Simulation summary

* VTiTa2C4 (No. 25): r2SCAN cell volume V 86.40 Å³, number of formula units Z 1, volume per atom 10.80 Å³